| Crystal | Symmetry | Method | L* | Redness (a*) | b* coordinate in CIELAB colour space | Colour coordinate C* (CIELAB) |
|---|---|---|---|---|---|---|
| CaSc4Pt5 | P4/mmm | r²SCAN | 80 | -1 | 25 | 25 |
| hafnium silicon telluride | P4/nmm | r2SCAN+rVV10 | 66 | 2 | -6 | 6 |
| PtLi$_{2}$P$_{2}$ | P4/mbm | r²SCAN | 58 | -3 | -7 | 7 |
| Ca2Pd3AuGa4 | P-4m2 | r²SCAN | 89 | -1 | 8 | 8 |
| LaSeS | I4/mmm | r²SCAN | 64 | 17 | 28 | 33 |
| Al$_{3}$Pt$_{4}$Mg$_{2}$ | Cmce | r²SCAN | 83 | 1 | 8 | 8 |
| plutonium | P6$_{3}$/mmc | r²SCAN | 84 | 2 | 1 | 2 |
| SnAuY | P6$_{3}$mc | r²SCAN | 80 | -2 | 1 | 2 |
| Pt$_{5}$Sc$_{6}$Ge | P2/m | r²SCAN | 72 | 7 | 19 | 20 |
| Al$_{9}$Zn$_{2}$Ca$_{3}$ | Immm | r²SCAN | 84 | 1 | -3 | 3 |
| Bi$_{3}$AgBa$_{2}$ | Pmm2 | r2SCAN+rVV10 | 73 | -2 | 1 | 2 |
| Pd2ScO4 | I41/a | r²SCAN | 55 | 0.00 | -11 | 11 |
| In$_{5}$Ni$_{2}$Zr$_{4}$ | P2/m | r²SCAN | 78 | 0.00 | 2 | 2 |
| Pt2ZrGa | Cmcm | r²SCAN | 76 | 1 | 0.00 | 1 |
| La4Zn3Sn | R-3m | r²SCAN | 80 | 0.00 | 0.00 | 0.00 |
| Ba$_{2}$SbO$_{4}$ | I4/mmm | r²SCAN | 31 | 0.00 | -11 | 11 |